Calculated properties

At the isotropic Eliashberg theory in r2SCAN level, rhombohedral Ca₃Tl₄ [R-3] shows a r2SCAN superconducting transition temperature from isotropic Eliashberg theory of 1.2 K.